Formula & Space group & Method & Result \\
\hline
Os$_{5}$Ga$_{2}$Si$_{6}$ (osmium gallium silicide) & I4$_{1}$22, tetragonal & r²SCAN+rVV10 & unit cell volume 729.6 Å³; number of atoms in the cell 52; volume per atom 14.03 Å³ \\
HfFeCu2 & Fm-3m & r2SCAN & unit cell volume 228.8 Å³; number of formula units Z 4 \\
NaCl-type NaBr & - & r²SCAN+rVV10, at 300 K with vibrations & unit cell volume 212.2 Å³; number of atoms in the cell 8 \\
PbBi$_{2}$S$_{2}$Te$_{2}$ & I$\bar{4}$m2, tetragonal & PBE & unit cell volume 440.8 Å³; number of atoms in the cell 14 \\
Sr$_{3}$AlO$_{4}$F & I4/mcm, tetragonal & r2SCAN & unit cell volume (Z = 4) 509.0 Å³ \\
NbSi$_{2}$ (niobium silicide) & Cmcm, orthorhombic & PBEsol & unit cell volume 177.1 Å³; number of formula units Z 4 \\
A15 Mo$_{3}$Ge & - & PET-OMat-S (machine-learned potential) & unit cell volume 121.7 Å³; number of formula units Z 2 \\
Cs5HBr3F & Cm & PBEsol & unit cell volume 785.2 Å³; number of atoms in the cell 20 \\
trigonal aluminum indium tungsten oxide AlInWO6 & P312, trigonal & HSE06 & unit cell volume 93.93 Å³; number of formula units Z 1 \\
SrCaAuP (strontium calcium gold phosphide) & F$\bar{4}$3m, cubic & LDA & unit cell volume 363.8 Å³; number of atoms in the cell 16 \\
Ca$_{2}$CoOsO$_{6}$ double perovskite & - & PBE+U & unit cell volume 235.6 Å³; number of atoms in the cell 20; volume per atom 11.78 Å³ \\
Co$_{3}$In$_{3}$P$_{4}$ (cobalt indium phosphide) & Fm$\bar{3}$m, cubic & r²SCAN+rVV10 & unit cell volume 1289 Å³; number of formula units Z 8 \\